r2SCAN+rVV10 predicts that In$_2$(CH$_3$)$_4$(B$_{12}$H$_{12}$) (P$\bar{1}$) has a magnetic moment of 0.00 μB per formula unit.

r2SCAN predicts that Na$_2$PdIrF$_8$ (P$\bar{1}$) has a magnetic moment of 1.00 μB per formula unit.

r2SCAN predicts that Mg$_2$Zr$_4$Pt$_4$Sn$_5$ (R3m) has a magnetic moment of 0.00 μB per formula unit.

r2SCAN predicts that Pt$_2$InSe$_3$ (P$\bar{3}$m1) has a magnetic moment of 0.00 μB per formula unit.

r2SCAN gives Li$_2$GeS$_3$ (Cc) a magnetic moment of 0.00 μB per formula unit.

PBE gives Lu$_2$MnGa$_6$ (Fm$\bar{3}$m) a magnetic moment of 2.19 μB per formula unit.

r2SCAN gives MnCr$_2$S$_4$ (C2/m) a magnetic moment of 0.00 μB per formula unit.

r2SCAN+U gives K$_2$MoSi$_3$O$_9$ (P$\bar{1}$) (remark: the magnetic order is undecided) a magnetic moment of 2.00 μB per formula unit.